{"formula": "ordered Sr0.5Ca1.5Bi3", "sg": "No. 5", "xc": "GGA-PBEsol", "ρ_calc [g/cm^3]": 7.562, "average nearest-neighbor distance [Å]": 3.267, "cell length a [Å]": 9.070, "b [Å]": 9.151, "unit-cell edge length c [Å]": 8.835, "angle β between the conventional lattice vectors a and c [degrees]": 118.9}
{"formula": "FePd3Cu2", "sg": "No. 123", "xc": "HSE06", "calculated band gap [eV]": 0.0}
{"formula": "MgIr3In2", "sg": "No. 123", "xc": "r²SCAN", "enthalpy of formation [eV atom⁻¹]": -0.3}
{"formula": "Cu3ScAl2Se6", "sg": "No. 5", "xc": "rVV10", "harmonic mean of the directional hole effective masses [m_0]": 0.564, "G_H [GPa]": 14.08, "VRH Young's modulus [GPa]": 36.43, "isotropic Poisson ratio (VRH)": 0.294}